First-principles data

## SrCuScSe3 [Cmcm, No. 63]
r2SCAN results
mean phonon frequency (Sr): 100 cm-1
mean phonon frequency (Cu): 123 cm-1
mean phonon frequency (Sc): 183 cm-1
mean phonon frequency (Se): 142 cm-1

## BaCaMgBi2 [Cmc2_1, No. 36]
r2SCAN+rVV10 results
mean phonon frequency (Ba): 74 cm-1
mean phonon frequency (Ca): 154 cm-1
mean phonon frequency (Mg): 207 cm-1
mean phonon frequency (Bi): 71 cm-1

## Ca3Ta2O8 [I4_1/a, No. 88]
r2SCAN results
mean phonon frequency (Ca): 225 cm-1
mean phonon frequency (Ta): 178 cm-1
mean phonon frequency (O): 435 cm-1

## CuFe2Rh3S8 [R3m]
r2SCAN results
mean phonon frequency: 240 cm-1
Debye temperature of the mean phonon frequency: 461 K
widest phonon gap: 19 cm-1
zero point energy: 44.7 meV/atom
isochoric specific heat at 298 K: 0.416 J/(g K)